DFT results

We ran r2SCAN+rVV10 on Rb2Tl2SnBr6 (C2/m) and found that its conduction-band effective mass is 0.51 mₑ. We ran r²SCAN on Pt2RhAl (Cmmm) and found that its volume-normalised absorption cross-section of a small spherical particle in water over 400–700 nm is 15 μm²/μm³ and its volume-normalised absorption cross-section of a small spherical particle in water over 700–1350 nm is 4.0 μm²/μm³.